According to r2SCAN+rVV10, monoclinic BiCsSb (space group C2/m, no. 12) has a Sb EFG V_zz of -47.78 10²¹ V/m², a field-gradient asymmetry (V_xx − V_yy)/V_zz at the Sb nucleus of 0.33 and a highest ¹²¹Sb NQR frequency of 184.31 MHz.